compound; symmetry; system; method; result
MnFeB2; P21/m; (100) surface, ending in FeB over MnB; r2SCAN; "local magnetic moment of the topmost Fe atoms 2.26 Bohr magnetons; local magnetic moment of the topmost Mn atoms 2.59 Bohr magnetons"
monoclinic Cr1 F6 Sr1; C2/m; (100)-oriented surface, F-terminated, with 2 F beneath; r2SCAN+U; local magnetic moment of the topmost Cr atoms 1.57 Bohr magnetons